* VPd3 (Pm-3m): DFT-r2SCAN (remark: not the ground state) unit cell volume (Z = 1) 58.27 Å³, volume per atom 14.57 Å³
* hafnium molybdenum oxide (HfMo3O6) (C2/m, No. 12): DFT-r2SCAN unit cell volume (Z = 8) 980.8 Å³
* Lu-Pd-Ga compound LuPdGa2 (Cmcm, No. 63): DFT-r2SCAN unit cell volume 282.1 Å³, number of atoms in the cell 16, volume per atom 17.63 Å³
* LiPt2Sn (Fm-3m): r2SCAN+rVV10 unit cell volume 247.5 Å³, number of formula units Z 4
* SrZrAs2O8 (C2/m): DFT-HSE06 unit cell volume (24 atoms) 367.3 Å³
* Y-Mg-Zn compound Y2MgZn2 (P4/mbm, No. 127): DFT-r2SCAN unit cell volume 232.7 Å³, number of atoms in the cell 10
* ZnSeO3·H2O (P21/c): r2SCAN+rVV10 unit cell volume 344.0 Å³, number of atoms in the cell 32, volume per atom 10.75 Å³
* titanium tin oxide (Ti3SnO8) (R-3, No. 148): PET-OMat-S (machine-learned potential) unit cell volume (hexagonal axes, Z = 3) 367.9 Å³